Computed values

[PET-MAD-S 1.6 (machine-learned potential)] LaYSbBi (R3m): cell volume V (hexagonal axes) = 400.3 Å³, number of formula units Z = 3
[PBEsol] SrAl2C2 (P-3m1): unit cell volume (Z = 1) = 69.61 Å³
[r2SCAN+D4] La4Se7S (P1): volume of the unit cell = 307.8 Å³, number of atoms in the cell = 12
[r2SCAN] Mg5Rh2Ag (Pbam): unit cell volume (16 atoms) = 268.6 Å³
[r2SCAN+rVV10] Ta3Te2 (P4/nmm): unit cell volume (10 atoms) = 224.6 Å³
[vdW-DF-cx] AgIn2Cl7 (R-3m): volume of the unit cell (hexagonal axes) = 722.6 Å³, number of formula units Z = 3
[r2SCAN] ZnTaO3 (P-1): cell volume V = 136.9 Å³, number of atoms in the cell = 10, volume per atom = 13.69 Å³
[HISS] Ni5PtB6 (Cm): unit-cell volume = 216.1 Å³, number of formula units Z = 2
[r2SCANh] YAuO2 (P63/mmc): unit-cell volume (8 atoms) = 131.3 Å³
[RPBE] LuIn2Ga (P4/mmm): unit cell volume (4 atoms) = 94.57 Å³, volume per atom = 23.64 Å³
[HSE06] AgZnGaS3 (Cm): unit cell volume = 254.2 Å³, number of formula units Z = 2
[SevenNet-l3i5 (machine-learned potential)] Cd4Ni2Se3Te3 (Pm): volume of the unit cell = 336.2 Å³, number of formula units Z = 1